At the r2SCAN level, intermetallic Er₅Pt₃ [P6₃/mcm] shows an electronic density of states N(EF) with SO coupling of 0.79 per eV per atom.

According to r2SCAN, intermetallic Ni₂PtSn [P4/mmm] has an electronic density of states N(EF) with SO coupling of 0.38 per eV per atom.

According to r2SCAN, intermetallic Sc₅Ir₄Ag [P4/mmm] has an electronic density of states N(EF) with SO coupling of 0.23 per eV per atom.

According to r2SCAN, intermetallic WRh [P4/mmm] has an electronic density of states N(EF) with SO coupling of 0.44 per eV per atom and a cohesive energy Ec including the spin-orbit interaction of 6.57 eV per atom.